First-principles data

RbPdSe (space group C2/m) was studied in r2SCAN+rVV10, where its Im ε$_{inter}$ at ħω = 3 eV equals 1.3 and its Im ε$_{inter}$ at ħω = 5 eV equals 5.4.